Th9PaO20 (P-1) | r2SCAN shifted to the HSE06 gap | refractive index n at 36° from [100] (λ = 589 nm): 2.10 | refractive index at 589 nm at 50° to the c axis: 2.10 | refractive index at 589 nm at 48° to the c axis: 2.15
CaZnAl (Imm2) | r2SCAN meta-GGA | absolute value of the nuclear quadrupole coupling constant of aluminum: 5.03 MHz | highest NQR transition frequency for Al: 1.51 MHz